Computed values

crystal, space group, case, functional, result, measured
TaVNi2B6, Amm2, -, r2SCAN, bulk modulus K 289 GPa, -
Zn2HfTiN4, Cm, -, HSE06+D3, ΔH_f -1.05 eV/atom, -
CaLa3C6, R3c, -, r2SCAN, ρ 5.10 g/cm³; formation energy with respect to competing phases 73 meV/atom; density of states at the Fermi level 0.53 per eV per atom, -
CsRh2PbBi, P4/nmm, -, r2SCAN, ρ 8.48 g/cm³; formation energy with respect to competing phases 46 meV/atom; cohesion energy 3.57 eV/atom; density of states at the Fermi level 0.32 per eV per atom, -
Ba2CaTaO5(OH), Cm, -, r2SCAN, ρ 6.29 g/cm³; formation energy with respect to competing phases 39 meV/atom; cohesion energy 6.02 eV/atom, -
CuIr, P-6m2, -, vdW-DF-cx, elastic tensor component C33 387.3 GPa; elastic tensor component C44 53.53 GPa; ν_H 0.339; polycrystalline longitudinal sound velocity 4.815 km s⁻¹; transverse acoustic velocity v_T in polycrystalline form 2.379 km s⁻¹; Debye temperature from elastic wave velocities 336.6 K, -
"crystal of BAs with silicon doping of 10^19 per cm³, thermally annealed at 1000 °C following 1600 °C growth at anion share 1 under hydrogen at 10^−1 bar", -, -, HSE with 25% exact exchange (33% in cubic BN), log10 p (cm^-3) 18.99; acceptor binding energy 0.0466 eV; log10 of the number of compensating elementary charges per cm³ 16.81; solid solubility as log10(atoms/cm³) 19.85; supersaturation in energy terms -0.503 eV, -
hexagonal FeGe, P6/mmm, transition: Néel, "PBE force theorem, Monte Carlo", antiferromagnetic ordering temperature T_N (force theorem) 416 K, Néel temperature = 410 K (hexagonal B35 (CoSn type))